Calculated properties

Formula  Space group  Functional  Remark  Result
Mg6As3P  Ia-3  r2SCAN+rVV10  -  volume of the conventional unit cell 1836 Å³; number of formula units Z 8; volume per atom 22.95 Å³
Hf3ZrN  Pm  r²SCAN  -  volume of the conventional unit cell (5 atoms) 93.65 Å³
CeMoIr4Si2 (cerium molybdenum iridium silicide)  #71  r²SCAN  -  volume of the conventional unit cell (Z = 2) 259.7 Å³; volume per atom 16.23 Å³
Ga5P2As3  #119  WC  -  volume of the conventional unit cell 440.7 Å³; number of formula units Z 2
Ca2TiSnO6  P4/mmm  rigid-ion Morse (force field)  -  volume of the conventional unit cell 121.5 Å³; number of atoms in the cell 10
Rb3Cd2O4 (rubidium cadmium oxide)  #12  r²SCAN  -  volume of the conventional unit cell 384.8 Å³; number of formula units Z 2
ordered Mo0.125W0.875  #123  EAM (force field)  -  volume of the conventional unit cell 127.0 Å³; number of atoms in the cell 8
elemental silicon  -  LDA  -  volume of the conventional unit cell 156.5 Å³; number of atoms in the cell 8; volume per atom 19.57 Å³
MnZnSi (manganese zinc silicide)  #139  HSE06  doubtful  volume of the conventional unit cell (12 atoms) 191.8 Å³
Cr-Ni compound Cr3Ni7  #12  r²SCAN  -  volume of the conventional unit cell (20 atoms) 222.2 Å³
Ba2MgH6  P-3m1  r2SCAN+D3(BJ)  -  volume of the conventional unit cell 123.8 Å³; number of atoms in the cell 9
Cr-Al compound CrAl  #221  r²SCAN  -  volume of the conventional unit cell 29.08 Å³; number of formula units Z 1
BaCu5Ge3 (barium copper germanide)  #63  r²SCAN  -  volume of the conventional unit cell (36 atoms) 612.7 Å³
RhIn6Ge2 (rhodium indium germanide)  #189  r²SCAN  -  volume of the conventional unit cell (9 atoms) 198.4 Å³
Na3GaSiO5  #33  r²SCAN  -  volume of the conventional unit cell 503.2 Å³; number of formula units Z 4; volume per atom 12.58 Å³
Li2AgF3  C2/m  PBE  -  volume of the conventional unit cell 267.6 Å³; number of formula units Z 4; volume per atom 11.15 Å³
InAuAs2  P2/m  BEEF-vdW  -  volume of the conventional unit cell (Z = 1) 97.54 Å³
hexagonal antiperovskite LiBa3N  -  PBEsol  -  volume of the conventional unit cell 383.3 Å³; number of formula units Z 2
GeV3OS4  #10  r2SCAN+rVV10  -  volume of the conventional unit cell (72 atoms) 1199 Å³; volume per atom 16.65 Å³
ordered Mg0.2Hg0.8Te  #82  HSE06+D3  -  volume of the conventional unit cell 662.6 Å³; number of atoms in the cell 20
Nb3Si4C7  #160  SevenNet-0 (machine-learned potential)  -  volume of the conventional unit cell (hexagonal axes) 506.3 Å³; number of formula units Z 3
fcc cobalt metal  -  r2SCAN+rVV10  -  volume of the conventional unit cell 42.90 Å³; number of atoms in the cell 4
AlSiCN  #156  PET-OMAD-S (machine-learned potential)  -  volume of the conventional unit cell (Z = 1) 41.73 Å³
Pd-Au compound PdAu5  #10  PBEsol  -  volume of the conventional unit cell (6 atoms) 99.07 Å³
NaCd2AlSe3S  Cm  r2SCAN0  -  volume of the conventional unit cell 421.9 Å³; number of formula units Z 2
L12 Ni3Mn  -  HSE06  -  volume of the conventional unit cell (Z = 1) 46.37 Å³
Pt2CoNi2Al3  R3m  PBEsol  -  volume of the conventional unit cell (hexagonal axes) 305.7 Å³; number of formula units Z 3
InZr6Sn16RuO48  #162  r²SCAN  -  volume of the conventional unit cell 873.4 Å³; number of formula units Z 1
antifluorite dimagnesium plumbide  -  MACE-MPA-0 (machine-learned potential)  -  volume of the conventional unit cell (Z = 4) 330.5 Å³; volume per atom 27.54 Å³
Ca2ZrTiO6  Amm2  MACE-MPA-0 (machine-learned potential)  -  volume of the conventional unit cell 287.9 Å³; number of formula units Z 2
Pb3CdTe4  C2/m  r²SCAN  -  volume of the conventional unit cell 530.0 Å³; number of atoms in the cell 16; volume per atom 33.12 Å³
TlYSn2O6 (thallium yttrium tin oxide)  #121  PBEsol  -  volume of the conventional unit cell (20 atoms) 261.1 Å³; volume per atom 13.05 Å³